Simulation summary

According to DFT (r2SCAN), AlPt₄Sc₃ in #123 has a D(E_F) with spin-orbit interaction of 0.44 per eV per atom and a cohesive energy per atom with spin-orbit coupling (SOC) of 5.73 eV/atom.
At the DD-RSH-CAM level, a selenium-on-zinc antisite defect in defect chalcopyrite zinc gallium selenide shows an ε(2+/+) − E_v of 0.35 eV, an E_c − ε(2+/+) of 2.64 eV, an ε(+/0) − E_v of 0.83 eV, an E_c − ε(+/0) of 2.16 eV, an ε(0/-) − E_v of 2.08 eV and an E_c − ε(0/-) of 0.91 eV.
According to r²SCAN+rVV10, BiIrO₆Sc in #30 has a largest site-resolved magnetic moment of 0.69 μ_B, a net magnetization of 0.00 T, an absolute spin polarisation at the Fermi level of 0.00 % and an energy change from FM to the most stable non-FM ordering of -18 meV per magnetic atom.
According to DFT (r2SCAN), Ti8WGa2 in C2/m has an electric field gradient V_zz at W of 22.6 ×10²¹ V/m², an EFG asymmetry parameter η at the W site of 0.16, an electric field gradient V_zz at Ga of 1.23 ×10²¹ V/m², an EFG asymmetry parameter η at the Ga site of 0.75, an unsigned quadrupole coupling constant (QCC) of Ga of 5.09 MHz and a Ga NQR frequency ν_NQR (highest line) of 2.77 MHz.
At the DFT (r2SCAN) level, Ag₃La₂Zn₂ in #63 shows an Im ε_inter at ħω = 0.5 eV of 112, an Im ε_inter at ħω = 0.75 eV of 71, an Im ε_inter at ħω = 1 eV of 42, an Im ε_inter at ħω = 1.25 eV of 30, an Im ε_inter at ħω = 1.5 eV of 20 and an Im ε_inter at ħω = 2 eV of 14.
According to r²SCAN+rVV10 with HSE06 band edges, hexagonal BN(0001) with a RbTbSe₂(0001) overlayer (remark: 4f levels left out) has a valence band discontinuity ΔE_v (positive if higher in the film) of 4.38 eV and a conduction band discontinuity ΔE_c (positive if higher in the film) of 1.40 eV.
According to r²SCAN+rVV10, Ag₂Hg₂I₃ in #12 has an Im ε_inter at ħω = 3 eV of 3.3 and an Im ε_inter at ħω = 5 eV of 4.8.
According to DFT (r2SCAN), NTi₂Zn MAX phase (at 300 K) has a third-order force as a percentage of the second-order force for classical thermal displacements of 14, a percentage share of four-phonon interactions in the scattering of heat-conducting phonons of 11 and a coherence contribution to lattice thermal conductivity in percent of 1.
According to DFT (r2SCAN), the AlBaLa₃MgO₈ (001) surface in #38 has a surface energy σ of 1.15 J/m^2.
According to r²SCAN+rVV10, indium(III) telluride in #44 has a shear modulus of elasticity of 14 GPa and an elastic modulus (E) of 35 GPa.
At the r²SCAN+rVV10 level, Ag₃Ba₂CaSb₄ in #115 shows a L* of 68, a redness (a*) of -2, a CIELAB yellow-blue coordinate b* of -6 and a CIELAB chroma of 6.
According to r²SCAN+rVV10, La₃Te₈Y₄ in #12 has a calculated E_g of 0.00 eV.
According to HSE06 + spin-orbit coupling, the GaAs/In₀.₁₈₇₅Al₀.₈₁₂₅As₀.₅P₀.₅ heterojunction, strained to GaAs (001) has a valence band discontinuity ΔE_v (positive if higher in the first layer) of 0.685 eV, a calculated band gap of the first layer of 1.304 eV and a calculated band gap of the second layer of 2.020 eV.
According to DFT (r2SCAN), NaGe3P3 in Pmc21 has an electric field gradient V_zz at Na of -0.56 ×10²¹ V/m², an EFG asymmetry parameter η at the Na site of 0.07, an unsigned quadrupole coupling constant (QCC) of Na of 1.40 MHz and a Na NQR frequency ν_NQR (highest line) of 0.703 MHz.
According to hybrid DFT (HSE06), C on O's site next to Si on Al's site in alpha-Al2O3 in R-3c has an ε(3+/2+) − E_v of 2.25 eV, an E_c − ε(3+/2+) of 5.85 eV, an ε(2+/+) − E_v of 2.45 eV, an E_c − ε(2+/+) of 5.65 eV, an ε(+/0) − E_v of 3.09 eV and an E_c − ε(+/0) of 5.02 eV.
At the DFT (r2SCAN) level, GeSi₂Sr₂Zn in #194 shows a formation enthalpy of -0.50 eV/atom.